Calculated properties

Y4N2S3 (Pnnm, no. 58); r2SCAN; atomic volume: 20.4 A^3/atom
In2AlAsSb2 (P3m1, no. 156), (0001) plane strained biaxially by -1%; PBEsol; lowest zone-centre optic mode frequency (negative when imaginary): 23.70 cm⁻¹
ScCo3Al2 (P-3m1); r2SCAN; logarithmic volume derivative of the magnetic moment: 9.45; bulk modulus (K): 124 GPa
zinc blende indium(III) phosphide (F-43m, no. 216), complex formed by substitutional cadmium on the indium site and substitutional beryllium on the indium site; HSE06 (remark: the host may rearrange around Be_In–Cd_In(0)); trap level E_t − E_v (0/2-): 0.38 eV; trap depth E_c − E_t (0/2-): 0.97 eV